Calculated properties

When ordered HfSn0.5Ge0.5O4 in I-4m2, No. 119 is calculated with r2SCAN+D3(BJ)-ATM, the unit-cell volume (24 atoms) is 294.3 Å³.

We ran DFT (r2SCAN) on Ca4In2O in I41/amd, No. 141 and found that its unit-cell volume (28 atoms) is 668.4 Å³.

We ran hybrid DFT (HSE06) on SrPbTi2O6 in P4mm, No. 99 and found that its unit-cell volume is 123.3 Å³ and its number of atoms in the cell is 10.

When AgVNO5 in P-1, No. 2 is calculated with r2SCAN+U+rVV10, the unit-cell volume (Z = 10) is 976.0 Å³.

We ran DFT (r2SCAN) on La2Co2Al in C2/c and found that its unit-cell volume (Z = 4) is 416.8 Å³.

We ran PET-OMat-S+D3(BJ) (machine-learned potential) on ordered Mg0.5Hg0.5Se0.75S0.25 in Fmm2, No. 42 and found that its unit-cell volume (32 atoms) is 852.4 Å³.

We ran DFT (r2SCAN) on Hf5P4 in I4/m, No. 87 and found that its unit-cell volume (Z = 2) is 375.7 Å³.

When MgCu2SiS2TeSe in Cc, No. 9 is calculated with DFT (r2SCAN), the unit-cell volume is 696.9 Å³ and the number of atoms in the cell is 32.

We ran DFT (LDA) on IrRu3 in Pm-3m and found that its unit-cell volume is 52.91 Å³ and its number of formula units Z is 1.

When D0a NbNi3 is calculated with rev-vdW-DF2, the unit-cell volume (Z = 2) is 97.44 Å³.

We ran DFT (PBEsol) on RuPdP in P4/nmm, No. 129 and found that its unit-cell volume (6 atoms) is 85.81 Å³ and its volume per atom is 14.30 Å³.

When La2Cu3Zn5 in Ibam, No. 72 is calculated with DFT (r2SCAN), the unit-cell volume (Z = 4) is 728.0 Å³ and the volume per atom is 18.20 Å³.

We ran DFT (PBEsol) on In2AlSb2As in P3m1 and found that its unit-cell volume (Z = 1) is 183.6 Å³.

We ran PBE0 on ZrTcC2 in Pnma, No. 62 and found that its unit-cell volume (Z = 4) is 178.1 Å³.

When RePtS3Se in P3m1, No. 156 is calculated with rVV10, the unit-cell volume (Z = 1) is 118.7 Å³.

We ran DFT (r2SCAN) on SrLa3SbSe4 in P21/m, No. 11 and found that its unit-cell volume is 2210 Å³ and its number of atoms in the cell is 72.

When SrSbAsO6 in P312, No. 149 is calculated with DFT (r2SCAN), the unit-cell volume (Z = 1) is 121.6 Å³.

We ran PET-OMat-S (machine-learned potential) on Mg2CoZn2In in C2/m and found that its unit-cell volume (12 atoms) is 205.2 Å³.

When H4S3O6Cl6 in C2, No. 5 is calculated with r2SCAN+D4, the unit-cell volume (38 atoms) is 637.6 Å³.

When Sc2TiSi in P42/n is calculated with DFT (r2SCAN), the unit-cell volume (Z = 8) is 627.8 Å³ and the volume per atom is 19.62 Å³.

We ran PET-OMat-S (machine-learned potential) on NbZrN2 in P-6m2, No. 187 and found that its unit-cell volume (4 atoms) is 46.78 Å³.

We ran LDA+U on Ca2MgO3 in P-3m1 and found that its unit-cell volume is 70.47 Å³, its number of atoms in the cell is 6 and its volume per atom is 11.74 Å³.

When TiCu3S4 in P-43m, No. 215 is calculated with r2SCAN+SOC, the unit-cell volume is 161.1 Å³, the number of atoms in the cell is 8 and the volume per atom is 20.14 Å³.

When TaIrRhAl in R3m, No. 160 is calculated with DFT (r2SCAN), the unit-cell volume (hexagonal axes) is 180.3 Å³ and the number of formula units Z is 3.